DFT results

Calculations on CuFeCrO4 in P4_122 with r2SCAN+U yield a magnetisation of 0.16 T.
Calculations on cesium nitrate (CsNO3) in R3m with PBEsol yield an elastic constant C33 of 9.70 GPa, an elastic constant C44 of 5.09 GPa, a Poisson's ratio (Hill average) of 0.328, a longitudinal speed of sound in a polycrystal of 2.437 km/s, a transverse speed of sound in a polycrystal of 1.234 km/s and an elastic Debye temperature of 150.6 K.
Calculations on an I4/mmm La2BiO2(103)/P2_1/m hexaindium heptasulfide (001) junction with r2SCAN+rVV10 yield a shortest distance across of 2.89 Å and an interface dipole of -0.911 eV.
With r2SCAN, we obtain for Zr5PdSb3 in P63/mcm an electrons per atom (filled shells, Zr 4d) of 3.2, a band centre from the Fermi level (filled shells, Zr 4d) of -2.07 eV, an electrons per atom (filled shells, Pd 4d) of 9.2, a band centre from the Fermi level (filled shells, Pd 4d) of -3.65 eV, an electrons per atom (filled shells, Sb 5s) of 1.5 and a band centre from the Fermi level (filled shells, Sb 5s) of -10.28 eV.
Calculations on CsSrAlI6 in P312 with PBEsol yield a shear modulus (Hill average) of 2.62 GPa, a Young's modulus (Hill average) of 7.17 GPa, an elastic constant C11 of 16.80 GPa, an elastic constant C12 of 11.69 GPa and an elastic constant C13 of 7.01 GPa.
Calculations on Rb3MnH8 in P63mc with r2SCAN with spin–orbit coupling yield a magnetic anisotropy constant of -0.055 MJ/m³, a magnetic anisotropy energy of -0.065 meV per magnetic atom and a spin magnetisation of 0.12 T.
With r2SCAN+rVV10, we obtain for Tl3CeNp3S8 in R-3m a nearest neighbours (Np–S) of 2.78 Å, a nearest neighbours (Ce–S) of 2.80 Å and a nearest neighbours (Tl–S) of 3.23 Å.
Calculations on La4YN5 in I4 (at 300 K) with r2SCAN yield a frequency below which heat is carried (50%) of 72 cm-1 and a frequency below which heat is carried (90%) of 262 cm-1.
Calculations on chalcopyrite ZGP (+2.4% biaxial strain in the (001) plane) with PBEsol on HSE06 bands with spin–orbit coupling yield an electron mobility at 300 K (mean over directions) of 304.8 cm²/(V s), an electron mobility at 300 K (in the strained plane, on average) of 423.8 cm²/(V s), an electron mobility at 300 K (normal to the strained plane) of 66.80 cm²/(V s), a hole mobility at 300 K (mean over directions) of 1011 cm²/(V s), a hole mobility at 300 K (in the strained plane, on average) of 762.9 cm²/(V s) and a hole mobility at 300 K (normal to the strained plane) of 1506 cm²/(V s). In the lab, ZnGeP2 (I-42d) shows a hole mobility of 20 cm²/(V s) (1e+11 carriers per cm³, 298 K).
Calculations on CaCuAl in Pnma with r2SCAN yield a reflectance (450 nm) of 66 %, a reflectance (550 nm) of 63 %, a reflectance (633 nm) of 63 % and a reflectance (650 nm) of 64 %.
With r2SCAN, we obtain for Y2RuZn2 in C2/m a width of hyperbolic range of 0.00 eV and a mean interband ε2 from 800 to 2500 nm of 41.
Calculations on MoGaAl in P3_212 with r2SCAN+rVV10 yield a formation energy of -0.15 eV/atom.
Calculations on C8H8OS2 in P-1 with rVV10 (remark: doubtful: the cell isn't fully relaxed) yield a theoretical smallest direct gap of 1.947 eV.
Calculations on F on Se's site in alpha-SnSe in Pnma with HSE06 yield a transition level above valence band (+1/0) of 1.04 eV and a transition level below conduction band (+1/0) of 0.00 eV.
Calculations on Mn3Sb2 in R-3m with r2SCAN yield a theoretical band gap of 0.00 eV.
With r2SCAN, we obtain for silver rhodanide (AgSCN) in C2/c a mean Bader charge (Ag) of 0.54 e, a mean Bader charge (C) of 0.61 e, a mean Bader charge (N) of -1.36 e and a mean Bader charge (S) of 0.21 e.